Calculated properties

We ran GFN1-xTB (tight binding) on GeSi7C7Sn (P3m1, No. 156) and found that its unit cell volume (16 atoms) is 201.7 Å³. We ran r2SCAN+rVV10 on TiMn3RuP4 (P21/m, No. 11) and found that its unit cell volume is 249.8 Å³ and its number of atoms in the cell is 18. When Cu2TeS3 (Cc, No. 9) is calculated with r2SCAN+rVV10, the unit cell volume is 474.0 Å³ and the number of formula units Z is 4. When Ca2TiNbO6 (P4/mmm) is calculated with SevenNet-0 (machine-learned potential), the unit cell volume (10 atoms) is 126.0 Å³. We ran DFT-PBEsol on Ag2Fe2Rh8Al3Ga (I4/mmm, No. 139) and found that its unit cell volume (32 atoms) is 438.2 Å³. When VTaSi2 (Pmmm, No. 47) is calculated with DFT-PBE, the unit cell volume (Z = 1) is 57.72 Å³. When Mg3Rh2PdIn3 (P-62m) is calculated with DFT-HSE06, the unit cell volume is 159.1 Å³, the number of atoms in the cell is 9 and the volume per atom is 17.68 Å³. When TlAg2CuF6 (P-1) is calculated with r2SCAN+U, the unit cell volume is 290.0 Å³ and the number of atoms in the cell is 20. When LiCu4Zn4 (I4/mmm, No. 139) is calculated with DFT-r2SCAN, the unit cell volume is 225.0 Å³, the number of atoms in the cell is 18 and the volume per atom is 12.50 Å³. We ran MACE-MPA-0+D3(BJ) (machine-learned potential) on BaCuF4 (Cmc21, No. 36) and found that its unit cell volume is 358.0 Å³ and its number of atoms in the cell is 24. When zinc blende HgO is calculated with DFT-r2SCAN, the unit cell volume (8 atoms) is 143.8 Å³ and the volume per atom is 17.97 Å³. When CaRu2Ge2 (I4/mmm) is calculated with MACE-MPA-0 (machine-learned potential), the unit cell volume is 188.9 Å³ and the number of formula units Z is 2. When Sr8Au2P (P-1, No. 2) is calculated with DFT-r2SCAN, the unit cell volume is 473.8 Å³ and the number of formula units Z is 1. When Ca2ZnSi2O7 (P-421m) is calculated with B3LYP, the unit cell volume is 314.4 Å³ and the number of formula units Z is 2. When La5Cd2Sn (I4/mcm, No. 140) is calculated with r2SCAN+D3(BJ)+SOC, the unit cell volume is 1011 Å³ and the number of formula units Z is 4. When PbZr2SnSe6 (R-3, No. 148) is calculated with DFT-r2SCAN, the unit cell volume (hexagonal axes, 30 atoms) is 921.9 Å³ and the volume per atom is 30.73 Å³.